1. C14H12CoN2O10 (#2), pressure: 8 GPa: r2SCAN+rVV10 largest Co–ligand distance in the first coordination shell 1.890 Å, volume change -20.46 %